Simulation summary

Within HSE06, pyrite ferrous disulfide [#205] (at a pressure of 5 GPa) is found to have a theoretical direct gap Eg,dir of 2.207 eV.